[HSE] triclinic C4H17MnN3O10S (P-1): size of the largest magnetic moment inside any manganese atomic sphere = 4.31 μB
[r²SCAN] tetragonal Mg2Zn3SeS4 (I-4m2): convex hull distance ΔE_hull = 41 meV/atom, E_coh = 3.41 eV/atom, theoretical density = 3.51 g cm⁻³
[HSE] cubic CsRbMnI6 (F-43m): net spin moment = 0.3 μ_B/atom
[r²SCAN] orthorhombic Mg5S3SeTe (Imm2), pressurized to 0.5 GPa: softest optical mode frequency at q = 0 (negative if unstable) = 49.72 cm-1, relative permittivity εr (electronic contribution, averaged over directions) = 4.175, long-wavelength refractive index n∞ averaged over polarisation directions = 2.043
[MACE-MPA-0 (machine-learned potential)] rhombohedral Mg4SSeTe2 (R3m): second-order elastic constant C44 = 12.79 GPa, Voigt-Reuss-Hill Poisson ratio ν_VRH = 0.346, vL (polycrystal) = 4.534 km s⁻¹, vt (polycrystal) = 2.200 km s⁻¹, elastic Debye temperature θD = 237.8 K
[r²SCAN + spin-orbit coupling] Mn3Cr2Si3O12 garnet: m_orb(Cr) for M ∥ a = -0.025 μB
[r²SCAN] orthorhombic Na2PtO3 (Fddd), at T = 600 K: upper cut-off frequency enclosing 50% of the integrated spectral thermal conductivity κ(ω) = 65 cm-1, upper cut-off frequency enclosing 90% of the integrated spectral thermal conductivity κ(ω) = 164 cm-1
[DD-r²SCANH with spin-orbit coupling] Zn8Ta7SbO28 (Cm): theoretical energy band gap = 6.0 eV
[r²SCAN] trigonal AmAgZnP2 (P3m1): net spin moment = 1.2 μ_B/atom
[Boltzmann equation in r²SCAN] cubic TaCu3Po4 (P-43m), temperature: 300: κl,avg (300 K, phonon BTE, r2SCAN) = 3.07 W/m·K, smallest principal value of the lattice thermal conductivity tensor at 300 K from the Boltzmann transport equation with r²SCAN = 3.07 W/m·K, ratio of maximum to minimum directional lattice thermal conductivity at 300 K from the Boltzmann transport equation with the r2SCAN functional = 1.00, mean fractional phonon linewidth at T = 300 K from r²SCAN Boltzmann transport calculations = 1.15 %, off-diagonal share of the lattice thermal conductivity at 300 K from r2SCAN Boltzmann transport = 1.34 %
[r²SCAN] cubic Ba4AgZr3O12 (Im-3m): Im ε_inter at ħω = 3 eV = 2.2, Im ε_inter at ħω = 5 eV = 0.32
[GGA-PBEsol] rhombohedral Mg3Nb2 (R-3m): softest optical mode frequency at q = 0 (negative if unstable) = -74.44 cm-1
[r²SCAN] monoclinic MgZr4S8 (C2/m): unscreened Drude plasma frequency ħω_p = 2.98 eV, unscreened plasma energy (minimum over polarisation directions) = 0.76 eV, first (lowest) plasmon energy = 1.36 eV, spectral width of the transmission window above the plasmon = 0.90 eV, opaque-surface solar absorptance α_sol = 67 %, visible light transmission (VLT) through a 10 nm film = 70 %
[HSE] tetragonal Sr3CaTi4O12 (P4/mmm): theoretical density = 4.87 g cm⁻³, energy above the convex hull of competing phases = 15 meV/atom
[rev-vdW-DF2] monoclinic HfSn2S2Se4 (C2/m), sheet, 1-layer: E_vac − E_CBM = 5.7 eV
[GGA-PBEsol] orthorhombic Sc4Sb3S (Cmmm): bulk modulus = 78 GPa
[OFR2] orthorhombic HfBi3 (Cmcm): theoretical energy band gap = 0.0 eV
[r²SCAN+U] NiTiSiO5 (P21/c): theoretical density = 3.98 g cm⁻³, energy above the convex hull of competing phases = 27 meV/atom
[r²SCAN with HSE06 band edges] triclinic Nb2MoO8 (P1), F-for-O substitution, Wyckoff position 1a (1.0, 0.55, 0.0) (remark: further charges may be stable): number of unpaired spins in charge state +1 = 0.00, number of unpaired spins in charge state 0 = 1
[r²SCAN] tetragonal PdNiSn4 (P4/mmm): D(E) averaged from about 0.4 eV below to about 0.4 eV above EF = 0.374 states/eV per atom
[r²SCAN + spin-orbit coupling] orthorhombic cobalt arsenide (CoAs) (Pnma): MAE = 0.0042 meV per magnetic atom, μ₀M_spin = 0.15 T
[HSE06 + spin-orbit coupling] Li2CeN2 (P-3m1), holes: S (900 K, doping 1e+18 cm⁻³) = 772 μV K⁻¹, S (900 K, doping 1e+19 cm⁻³) = 574 μV K⁻¹, S (900 K, doping 1e+20 cm⁻³) = 379 μV K⁻¹, S (900 K, doping 1e+21 cm⁻³) = 208 μV K⁻¹
[r²SCAN] hexagonal SrAs2O6 (P6_3/mcm): me* (∥ ab) = 0.45 m_e, effective electron mass in the c direction = 0.62 m_e
[r²SCAN+rVV10 shifted to the HSE06 gap] triclinic C12H15N5O3 (P-1): direct-transition absorption onset at α = 1 × 10⁴ cm⁻¹ = 4.02 eV, theoretical absorption onset relative to the band gap = 0.05 eV, direct-transition absorption onset at α = 10 × 10⁴ cm⁻¹ = 4.02 eV, direct-transition absorption coefficient α(589 nm) = 0.00 per μm, limiting efficiency of a 0.5-micrometre-thick solar cell based on the direct absorption spectrum = 0.0 %
[HSE] rhombohedral PdHg2Zn2 (R-3m): theoretical energy band gap = 0.0 eV
[HSE] TlH2PO4 (P21/c), (10-2) surface, ending in half a plane of Tl2H over O, from the bulk band edges: valence band maximum below the vacuum level = 6.6 eV
[r²SCAN+rVV10 and r²SCAN] rhombohedral aluminum monotelluride (AlTe) (R3m): maximum longitudinal piezoelectric modulus e = 0.10 C/m2, longitudinal piezoelectric d constant maximised over direction = 1.8 pC/N, maximum shear piezoelectric response d_shear = 3.6 pC/N, magnitude of the hydrostatic piezoelectric strain constant = 0.8 pC/N, maximum longitudinal piezoelectric voltage coefficient = 21.7 mV m/N, largest squared thickness coupling factor = 0.2 %
[r²SCAN] tetragonal VW4Cr3 (P4/mmm): Re εr at 633 nm wavelength = 5.5, imaginary permittivity ε″ at 633 nm = 29
[r²SCAN] tetragonal La2In3 (P4/mbm): reflectivity for light of wavelength 450 nm = 55 %, reflectivity for light of wavelength 550 nm = 55 %, reflectivity for light of wavelength 633 nm = 59 %, reflectivity for light of wavelength 650 nm = 59 %
[r²SCAN+rVV10] C30H38N4O6S2 (P-1): average electron effective mass = 6.90 m_e
[SG4] KNaGe2H6 (Pm) (remark: doubtful: the cell and its end members may not have kept one structure): formation energy referenced to the P21/m phases of KGeH3 and NaGeH3 = 10.13 meV/atom
[r²SCAN + spin-orbit coupling] orthorhombic tellurium dioxide (TeO2) (Fdd2), electrons: peak τ-scaled power factor σS²/τ at 300 K = 7.2 ×10¹⁰ W/(m K² s), peak τ-scaled power factor σS²/τ at 600 K = 23 ×10¹⁰ W/(m K² s), peak τ-scaled power factor σS²/τ at 900 K = 41 ×10¹⁰ W/(m K² s)